Within r²SCAN+U, triclinic calcium titanium oxide CaTi₄O₈ (P1̄, no. 2) is found to have a Cv(50 K) of 25 J/(mol K), a Cv(100 K) of 81 J/(mol K), a Cv(200 K) of 186 J/(mol K), a Cv(298 K) of 243 J/(mol K), a Cv(600 K) of 299 J/(mol K) and a Cv(1000 K) of 315 J/(mol K).
tetragonal copper iron aluminum oxide CuFeAlO₄ (P4₁22, no. 91) was studied in r²SCAN+U, where its Cv(50 K) equals 14.7 J/(mol K), its Cv(100 K) equals 42.7 J/(mol K), its Cv(200 K) equals 98.7 J/(mol K), its Cv(298 K) equals 130.2 J/(mol K), its Cv(600 K) equals 161.0 J/(mol K) and its Cv(1000 K) equals 169.4 J/(mol K).
Within r²SCAN+rVV10, α-TiNBr (Pmmn, no. 59) is found to have a Cv(50 K) of 14.4 J/(mol K), a Cv(100 K) of 30.6 J/(mol K), a Cv(200 K) of 50.1 J/(mol K), a Cv(298 K) of 60.0 J/(mol K), a Cv(600 K) of 70.2 J/(mol K) and a Cv(1000 K) of 73.2 J/(mol K).
Within r2SCAN, monoclinic strontium yttrium silver sulfide Sr₂YAg₅S₆ (C2/m, no. 12) is found to have a Cv(50 K) of 140 J/(mol K), a Cv(100 K) of 241 J/(mol K), a Cv(200 K) of 312 J/(mol K), a Cv(298 K) of 332 J/(mol K), a Cv(600 K) of 344 J/(mol K) and a Cv(1000 K) of 347 J/(mol K).
monoclinic LiCoPO₄ (C2/c, no. 15) was studied in r²SCAN+U, where its Cv(50 K) equals 11.2 J/(mol K), its Cv(100 K) equals 42.7 J/(mol K), its Cv(200 K) equals 90.3 J/(mol K), its Cv(298 K) equals 117.6 J/(mol K), its Cv(600 K) equals 153.3 J/(mol K) and its Cv(1000 K) equals 165.9 J/(mol K).
monoclinic Pr₃AsS₅Cl₂ (Cc, no. 9) was studied in r2SCAN, where its Cv(50 K) equals 80 J/(mol K), its Cv(100 K) equals 166 J/(mol K), its Cv(200 K) equals 234 J/(mol K), its Cv(298 K) equals 255 J/(mol K), its Cv(600 K) equals 270 J/(mol K) and its Cv(1000 K) equals 273 J/(mol K).
Within r²SCAN+U, Sr3Fe3NbSi2O14 (P321) is found to have a Cv(50 K) of 85 J/(mol K), a Cv(100 K) of 198 J/(mol K), a Cv(200 K) of 338 J/(mol K), a Cv(298 K) of 423 J/(mol K), a Cv(600 K) of 522 J/(mol K) and a Cv(1000 K) of 554 J/(mol K).
Within r2SCAN, cubic magnesium zirconium sulfide Mg₆ZrS₈ (Fm3̄m, no. 225) is found to have a Cv(50 K) of 54 J/(mol K), a Cv(100 K) of 178 J/(mol K), a Cv(200 K) of 302 J/(mol K), a Cv(298 K) of 338 J/(mol K), a Cv(600 K) of 364 J/(mol K) and a Cv(1000 K) of 370 J/(mol K).